First-principles data

Crystal & Symmetry & Case & Theory & Remark & Result \\
\hline
monoclinic HfO2 & P21/c & Lu on Hf's site next to Sc on Hf's site & DFT-r2SCAN & - & metastable E(-/2-) - E_VBM 0.29 eV \\
monoclinic zirconia & - & fluorine interstitial neighboring a nitrogen-on-oxygen substitution & DFT-HSE06 & N_O–F_i(+3) can rearrange into a lower defect; the host may rearrange around N_O–F_i(+3); N_O–F_i can rearrange into a lower defect & metastable E(3+/2+) - E_VBM 1.95 eV; metastable E_CBM - E(3+/2+) 3.25 eV \\